| Crystal | Symmetry | Case | Method | Remark | Result |
|---|---|---|---|---|---|
| C₂H₆N₁₀O₂ | P1̄ | - | LDA | doubtful | average electron effective mass 3.29 m_0 |
| Sr2PdIrO6 | C2/m | (100) surface, ending in Sr over O, from the bulk band edges | HSE06 | - | surface ionization potential (IP) 3.60 eV |
| intermetallic Ta₂RuNiSn₂ | I4̄2d | osmium dopant on a ruthenium site (Os_Ru), 1 in 4 | PET-OMat-S (machine-learned potential) | - | substitution energy E_sub 0.18 eV |
| zinc palladium oxide (Zn₂PdO₄) | Imma | - | r2SCAN | - | B/G ratio 2.93; longitudinal sound velocity v_L 6.14 km s⁻¹; shear sound velocity 2.97 km s⁻¹; mean sound velocity v_m 3.34 km s⁻¹; Debye temperature θ_D 447 K; minimum lattice contribution to the thermal conductivity 1.4 W/mK |
| GaP(110) grown on IrP₃(110) | - | - | r2SCAN+rVV10 with HSE06 band edges | - | valence band step from IrP₃ to GaP -1.55 eV; conduction band step from IrP₃ to GaP -0.03 eV |
| TaPdAl | I4mm | - | r2SCAN | - | optical absorption per unit volume of a small spherical particle in water between 400 and 700 nm 13 μm²/μm³; optical absorption per unit volume of a small spherical particle in water between 700 and 1350 nm 3.9 μm²/μm³ |
| C₁₁H₁₀Br₂O₃ | P2₁ | - | HSE06 | - | theoretical minimum vertical gap between the valence and conduction bands 3.32 eV; theoretical SOC-corrected band gap 3.24 eV |
| α-quartz GeO2 | P3121 | F on O's site next to a vacancy of Ge | HSE06 | a lower state of F_O–v_Ge(+2) may be missing; F_O–v_Ge(+1) can rearrange into a lower defect; F_O–v_Ge can rearrange into a lower defect | (2+/+) level relative to the valence band maximum 1.84 eV; (2+/+) level's depth below the conduction band minimum 3.63 eV |
| Sn₁₇Te₇S₂₄Cl₂₀ | P1 | - | r2SCAN+rVV10 | - | ρ_calc 3.82 g/cm3; formation energy with respect to competing phases 28 meV per atom; cohesive energy 3.28 eV/atom |
| nickel palladium oxide (NiPdO₃) | R3̄ | temperature: 300 | Boltzmann equation in r2SCAN | without scattering by spins | orientationally averaged κ_lat at 300 K from r2SCAN 25.7 W/mK; lattice contribution to the thermal conductivity along the least conducting axis at 300 K, calculated by solving the BTE with the r²SCAN functional 21.36 W/mK; κ_ph anisotropy ratio (max/min, 300 K, r2SCAN-BTE) 1.31 |
| potassium lithium vanadium selenide (K₂LiVSe₄) | Fddd | - | r2SCAN+rVV10 | - | E_above_hull 0.0 meV per atom; cohesive energy 3.62 eV/atom; ρ_calc 3.36 g/cm3 |
| intermetallic FeIr₇ | Fm3̄m | - | PBEsol | - | maximum current spin polarization in any direction (electron–phonon scattering only) 0.00 %; unsigned mean current spin polarisation with phonon scattering alone 0.00 %; ρ_el-ph (T = 300 K, lowest-resistivity direction) 10.92 micro-ohm cm |
| CsRb2CaF5 | Immm | - | r2SCAN | - | electron DOS effective mass 0.55 m_0; N_C (300 K) 1e+19 per cm³; energy offset of the second conduction band from the first 1.78 eV; effective mass (holes) 9.7 m_0; hole DOS effective mass 15 m_0; valence band effective density of states N_v at 300 K 1.4e+21 per cm³ |
| Rb₁₀Se₄S | I4/m | - | HSE06 | - | theoretical minimum vertical gap between the valence and conduction bands 2.80 eV; theoretical SOC-corrected band gap 2.70 eV |
| intermetallic Mo₃RuBe₈ | P3m1 | 99Ru Mössbauer effect | r2SCAN | - | Ru isomer shift relative to Ru metal -0.10 mm/s; e²qQ for Ru -0.11 mm/s; principal EFG component V_zz at the Ru site -1.44 ×10²¹ V/m²; Ru-site field-gradient asymmetry parameter 0.00 |
| strontium calcium molybdenum oxide (Sr₂CaMoO₆) | Pmmn | (001) slab, outermost layer half a plane of O, subsurface 2 Sr, from the bulk band edges | HSE06 | - | surface EA 3.31 eV |